Computed values

Formula  Space group  Theory  Unit cell volume [Å³]  Number of formula units Z  Volume per atom [Å³]
ZrCoGa5  P4/mmm  r2SCAN meta-GGA  110.7  1  15.82